DFT results

We ran SevenNet-0 (machine-learned potential) on GdTiO3 in P6_3/mmc and found that its cell volume V is 133.7 Å³, its number of formula units Z is 2 and its volume per atom is 13.37 Å³.

We ran LDA on TiSiO4 (titanium orthosilicate) in Cmmm and found that its cell volume V is 107.3 Å³, its number of atoms in the cell is 12 and its volume per atom is 8.938 Å³.

When Ag2Hg in P6/mmm is calculated with PBEsol, the cell volume V (3 atoms) is 54.76 Å³.

When CsAu2Cl3 in Cmcm is calculated with rev-vdW-DF2 (remark: doubtful: it relaxed to a cell whose proportions differ from the given one's by over 8%), the cell volume V (24 atoms) is 708.1 Å³.

When Ti2Mn in I4/mmm is calculated with r²SCAN, the cell volume V (Z = 2) is 88.38 Å³.

When ZrTeSe4 in C2/m is calculated with r2SCAN+D3(BJ), the cell volume V (Z = 2) is 321.3 Å³ and the volume per atom is 26.77 Å³.

When Al(OH)F2·H2O in C2/m is calculated with r2SCAN+rVV10, the cell volume V (Z = 4) is 277.1 Å³.

We ran r2SCANh on Cu8Ga7SiO16 in C2/m and found that its cell volume V (64 atoms) is 686.7 Å³.

When BaLa2PdO5 in P4/mbm is calculated with HSE06, the cell volume V (18 atoms) is 279.3 Å³ and the volume per atom is 15.52 Å³.

When ZrRhAs in F-43m is calculated with r²SCAN, the cell volume V (12 atoms) is 223.9 Å³.

When LaY2AlO in P4/mmm is calculated with r²SCAN, the cell volume V is 113.3 Å³ and the number of formula units Z is 1.

When V2Se3 in C2/m is calculated with rVV10, the cell volume V (20 atoms) is 404.1 Å³.

When Ta2O4TeI in Cm is calculated with r²SCAN, the cell volume V is 636.2 Å³ and the number of formula units Z is 4.

When Ni3Sb in Pm-3m is calculated with MACE-MPA-0 (machine-learned potential), the cell volume V (4 atoms) is 51.68 Å³ and the volume per atom is 12.92 Å³.

We ran r²SCAN on YIrSi in Pnma and found that its cell volume V is 214.9 Å³, its number of atoms in the cell is 12 and its volume per atom is 17.91 Å³.

We ran PBEsol on MgTaVO6 in Cm and found that its cell volume V is 209.3 Å³ and its number of formula units Z is 2.

When LuBC in Cmcm is calculated with r²SCAN, the cell volume V (Z = 4) is 142.6 Å³ and the volume per atom is 11.88 Å³.

When MgNa2SnTe4 in I-4 is calculated with PBEsol, the cell volume V is 576.6 Å³, the number of atoms in the cell is 16 and the volume per atom is 36.04 Å³.

When Ba2MnRhO6 in Fm-3m is calculated with r2SCAN+U, the cell volume V (Z = 4) is 510.0 Å³.

When KYbGeSe4 in P2_1 is calculated with r2SCAN+rVV10, the cell volume V is 388.5 Å³ and the number of atoms in the cell is 14.

When InGa15As12P4 in R3m is calculated with r2SCANh, the cell volume V (hexagonal axes) is 2138 Å³ and the number of formula units Z is 3.

When PtCoNi2B2 in Fmm2 is calculated with MACE-MPA-0 (machine-learned potential), the cell volume V (24 atoms) is 233.5 Å³.

When EuAuIn in Pnma is calculated with r²SCAN, the cell volume V (12 atoms) is 301.0 Å³ and the volume per atom is 25.08 Å³.

We ran r2SCAN+rVV10 on RbYS4 in P4/nbm and found that its cell volume V is 287.4 Å³ and its number of formula units Z is 2.

We ran PBEsol on fcc scandium and found that its cell volume V (4 atoms) is 94.27 Å³.

We ran PBEsol on Mg3W2N6 in I4/mmm and found that its cell volume V (Z = 2) is 263.5 Å³.

When Mg2Cd2SeTe3 in Amm2 is calculated with PET-MAD-S 1.6 (machine-learned potential), the cell volume V (16 atoms) is 521.8 Å³ and the volume per atom is 32.61 Å³.

We ran PBEsol on KAuSe in Pnma and found that its cell volume V (Z = 4) is 388.3 Å³ and its volume per atom is 32.36 Å³.

When SrZnPF in P4/nmm is calculated with r²SCAN, the cell volume V (8 atoms) is 145.2 Å³ and the volume per atom is 18.15 Å³.

We ran PBE on V2OsB2 in P4/mbm and found that its cell volume V (Z = 2) is 101.5 Å³.

We ran r2SCAN+D3(BJ) on Bi2VSbO8 in I-4 and found that its cell volume V is 313.9 Å³ and its number of formula units Z is 2.

We ran PET-OMAD-S (machine-learned potential) on α-cristobalite silicon dioxide in P4_12_12 and found that its cell volume V (Z = 4) is 178.2 Å³.